formula & symmetry & case & theory & remark & result \\
\hline
kesterite Ag2ZnSnS4 & - & Ag_Zn & r2SCAN with HSE06 band edges & further charges may be stable & unpaired electrons (charge 0) 1; unpaired electrons (charge -1) 0.00 \\
triclinic ZnGa3ON3 & P1, #1 & C_N, 1a site at (0.49, 0.5, 0.19) & r2SCAN with HSE06 band edges & - & unpaired electrons (charge 0) 1; unpaired electrons (charge -1) 0.00 \\
rock salt BaTe & Fm-3m, #225 & Ba_i & r2SCAN+rVV10 with HSE06 band edges & further charges may be stable & unpaired electrons (charge +2) 0.00; unpaired electrons (charge +1) 1 \\
SrY2O4 & Pnma & Sr on Y's site, site 4c at 0.08 0.25 0.39 & r2SCAN with HSE06 band edges & further charges may be stable & unpaired electrons (charge 0) 1; unpaired electrons (charge -1) 0.00 \\
orthorhombic PbZrO3 & - & Bi_Pb, site multiplicity 4, Wyckoff letter h, frac. coords 0.19 0.12 0.5 & r2SCAN with HSE06 band edges & - & unpaired electrons (charge +1) 0.00; unpaired electrons (charge 0) 1; unpaired electrons (charge -1) 0.00; unpaired electrons (charge -3) 0.00 \\
Ba2CaF6 & Immm & interstitial F & r2SCAN with HSE06 band edges & - & unpaired electrons (charge +1) 0.00; unpaired electrons (charge 0) 1; unpaired electrons (charge -1) 0.00 \\
monoclinic SrMgP3O2N5 & P21/c, #14 & C_O, 4e (0.21, 0.09, 0.13) & r2SCAN with HSE06 band edges & - & unpaired electrons (charge +2) 0.00; unpaired electrons (charge +1) 1; unpaired electrons (charge 0) 0.00; unpaired electrons (charge -1) 1; unpaired electrons (charge -2) 0.00 \\
tetragonal YVO4 & I41/amd, #141 & F_O & r2SCAN with HSE06 band edges & further charges may be stable & unpaired electrons (charge +1) 0.00; unpaired electrons (charge 0) 1 \\
orthorhombic Cd4Te3S & Pmm2, #25 & Te_i & r2SCAN+rVV10 with HSE06 band edges & - & unpaired electrons (charge +1) 1; unpaired electrons (charge 0) 0.00 \\
orthorhombic PbB4O7 & Pmn21, #31 & Cl_O, 2a site at (0, 0.76, 0.39) & r2SCAN with HSE06 band edges & further charges may be stable & unpaired electrons (charge +1) 0.00; unpaired electrons (charge 0) 1 \\
tetragonal MgHgZn2S4 & I-42m, #121 & V_Zn & r2SCAN with HSE06 band edges & further charges may be stable & unpaired electrons (charge +3) 1; unpaired electrons (charge +2) 0.00; unpaired electrons (charge 0) 0.00; unpaired electrons (charge -1) 1; unpaired electrons (charge -2) 0.00 \\
Lu2WO6 & P2/c & interstitial H & r2SCAN with HSE06 band edges & - & unpaired electrons (charge +1) 0.00; unpaired electrons (charge 0) 1; unpaired electrons (charge -1) 0.00 \\
monoclinic Ba2LaTaO6 & C2/m, #12 & Mg_La & r2SCAN with HSE06 band edges & - & unpaired electrons (charge +1) 0.00; unpaired electrons (charge 0) 1; unpaired electrons (charge -1) 0.00 \\
Si2ON2 & Cmc21 & Mg on Si's site & r2SCAN with HSE06 band edges & - & unpaired electrons (charge +4) 0.00; unpaired electrons (charge +2) 0.00; unpaired electrons (charge 0) 2; unpaired electrons (charge -1) 1; unpaired electrons (charge -2) 0.00 \\
monoclinic InSiTe3 & C2/m, #12 & V_Te, Wyckoff site 4i, x = 0.25, y = 0, z = 0.26 & r2SCAN+rVV10 with HSE06 band edges & - & unpaired electrons (charge +2) 0.00; unpaired electrons (charge +1) 1; unpaired electrons (charge 0) 0.00 \\
orthorhombic SrLu2O4 & Pnma, #62 & Lu_i & r2SCAN with HSE06 band edges & - & unpaired electrons (charge +3) 0.00; unpaired electrons (charge +1) 0.00; unpaired electrons (charge 0) 1 \\
rhombohedral CaY2ZrO6 & R3, #146 & Mg_Y, 3a site at (0, 0, 0.22) & r2SCAN with HSE06 band edges & - & unpaired electrons (charge +2) 1; unpaired electrons (charge +1) 0.00; unpaired electrons (charge 0) 1; unpaired electrons (charge -1) 0.00 \\
triclinic Mg4ZrN4 & P-1, #2 & Zr_i & r2SCAN with HSE06 band edges & further charges may be stable & unpaired electrons (charge +4) 0.00; unpaired electrons (charge +3) 1; unpaired electrons (charge +2) 2 \\
monoclinic TiSnO3 & P21/m, #11 & Al_Ti & r2SCAN+rVV10 with HSE06 band edges & - & unpaired electrons (charge +1) 0.00; unpaired electrons (charge 0) 1; unpaired electrons (charge -1) 0.00 \\
beta-V2O5 & - & O_i & r2SCAN+rVV10 with HSE06 band edges & - & unpaired electrons (charge +2) 0.00; unpaired electrons (charge +1) 1; unpaired electrons (charge 0) 0.00 \\
tetragonal Ba13Sn8Si6As22 & I-42m, #121 & V_Si, Wyckoff position 4d (0, 0.5, 0.25) & r2SCAN+rVV10 with HSE06 band edges & further charges may be stable & unpaired electrons (charge +2) 0.00; unpaired electrons (charge +1) 1; unpaired electrons (charge -2) 0.00; unpaired electrons (charge -4) 0.00 \\
monoclinic Nb2O2(Se2O5)(SeO3)2 & Pc, #7 & Hf_Nb, 2a site at (0.35, 0.49, 0.89) & r2SCAN with HSE06 band edges & - & unpaired electrons (charge +1) 0.00; unpaired electrons (charge 0) 1; unpaired electrons (charge -1) 0.00 \\
cubic Ga4Sb3As & P-43m, #215 & Sb_i & r2SCAN+rVV10 with HSE06 band edges & further charges may be stable & unpaired electrons (charge +3) 0.00; unpaired electrons (charge 0) 1; unpaired electrons (charge -1) 0.00 \\
cubic Ba2ZrTiO6 & Fm-3m, #225 & Ti_Zr & r2SCAN with HSE06 band edges & further charges may be stable & unpaired electrons (charge +2) 0.00; unpaired electrons (charge 0) 0.00; unpaired electrons (charge -1) 1 \\
monoclinic AgMnO4 & P21/c, #14 & H_i & r2SCAN with HSE06 band edges & further charges may be stable & unpaired electrons (charge +1) 0.00; unpaired electrons (charge 0) 1 \\
trigonal WSeS & P-3m1, #164 & Re_W & r2SCAN+rVV10 with HSE06 band edges & - & unpaired electrons (charge +1) 0.00; unpaired electrons (charge 0) 1; unpaired electrons (charge -1) 0.00 \\
SrCaP2 & P-62m & Si on P's site, site 2e at 0 0 0.19 & r2SCAN+rVV10 with HSE06 band edges & - & unpaired electrons (charge +1) 2; unpaired electrons (charge 0) 1; unpaired electrons (charge -1) 0.00 \\
monoclinic Cu2CdSiSeS3 & Cm, #8 & V_S, 2a site at (0.89, 0, 0.74) & r2SCAN with HSE06 band edges & - & unpaired electrons (charge +2) 0.00; unpaired electrons (charge 0) 0.00; unpaired electrons (charge -1) 1 \\
palmierite (K2Pb(SO4)2) & - & Bi_Pb & r2SCAN with HSE06 band edges & further charges may be stable & unpaired electrons (charge +1) 0.00; unpaired electrons (charge 0) 1; unpaired electrons (charge -1) 2 \\
hexagonal La3CuGeS7 & P63, #173 & Ge_La & r2SCAN with HSE06 band edges & - & unpaired electrons (charge +1) 0.00; unpaired electrons (charge 0) 1; unpaired electrons (charge -1) 0.00 \\
monoclinic SrB2S4 & P21/c, #14 & V_Sr & r2SCAN with HSE06 band edges & - & unpaired electrons (charge +2) 0.00; unpaired electrons (charge 0) 0.00; unpaired electrons (charge -1) 1; unpaired electrons (charge -2) 0.00 \\
orthorhombic Ca2HfO4 & Pbam, #55 & Hf_i & r2SCAN with HSE06 band edges & further charges may be stable & unpaired electrons (charge +4) 0.00; unpaired electrons (charge +2) 0.00; unpaired electrons (charge +1) 1 \\